* SrLaFe₂O₆ (Fm3̄m): MS-PBEl cell volume (Z = 4) 462.0 Å³
* In₇P₆Sb (R3m): PET-OMat-S (machine-learned potential) cell volume (hexagonal axes) 1165 Å³, number of formula units Z 3, volume per atom 27.73 Å³
* Hf₂ZrTi₃N₆ (C2/m): SCAN+rVV10 cell volume (24 atoms) 253.4 Å³
* Ti6AgSe8 (R-3): HSE06 cell volume (hexagonal axes) 976.7 Å³, number of atoms in the cell 45, volume per atom 21.70 Å³
* InSnBSe₅ (P3): r²SCAN+rVV10 cell volume 1175 Å³, number of formula units Z 6
* RbK₅P₂ (P3m1): r²SCAN+D3(BJ)-ATM cell volume 279.4 Å³, number of atoms in the cell 8
* cubic spinel zinc germanate: rigid-ion Morse (force field) cell volume (56 atoms) 562.4 Å³
* Ti₇Te (Fm3̄m): MACE-MPA-0 (machine-learned potential) cell volume 552.9 Å³, number of formula units Z 4
* Ti₂GaAl₃ (Cmmm): r2SCAN cell volume (12 atoms) 187.1 Å³
* Hg₂P₃Cl (C2/c): PET-OMAD-S (machine-learned potential) cell volume (24 atoms) 516.9 Å³, volume per atom 21.54 Å³
* BST50 (I4mm): PET-OMAD-S (machine-learned potential) cell volume (20 atoms) 245.1 Å³
* KCuZnSe₂ (I4̄m2): PBE cell volume (10 atoms) 231.5 Å³
* IrPt4Ni5 (P4/mmm): PBEsol cell volume (10 atoms) 126.9 Å³
* B₂NP (P6̄m2): LDA cell volume (4 atoms) 46.69 Å³
* AlHf3S6 (I41/amd): r²SCAN+rVV10 cell volume (Z = 8) 1628 Å³, volume per atom 20.35 Å³
* WTaTiC3 (P-6): r2SCAN cell volume (Z = 1) 65.50 Å³
* SrMoSe₄ (I4₁/a): LDA+U cell volume (Z = 4) 657.1 Å³
* ZrRhGa (P6̄m2): r2SCAN cell volume (3 atoms) 50.51 Å³, volume per atom 16.84 Å³
* ScFePt₂ (C2/m): r2SCAN cell volume (8 atoms) 122.6 Å³
* CrHfO₅ (C2/m): r²SCAN+rVV10 cell volume 350.3 Å³, number of atoms in the cell 28, volume per atom 12.51 Å³
* YZrIrO₆ (Pca2₁): HSE06 cell volume (36 atoms) 442.1 Å³
* BiCoGeO₅ (Pbam): r²SCAN+U+rVV10 cell volume (Z = 4) 403.8 Å³
* K₂GeWF₁₂ (Cmmm): PBE cell volume (32 atoms) 585.6 Å³
* Zr₂O₃S (Pcca): r2SCAN cell volume 298.3 Å³, number of atoms in the cell 24